CoIr3Ru3 in R3m by DFT-r2SCAN -> unit cell volume (hexagonal axes) 283.9 Å³, number of formula units Z 3
ordered Cd0.25Hg0.5Zn0.25Te0.75S0.25 in Cm by DFT-r2SCAN -> unit cell volume (16 atoms) 497.4 Å³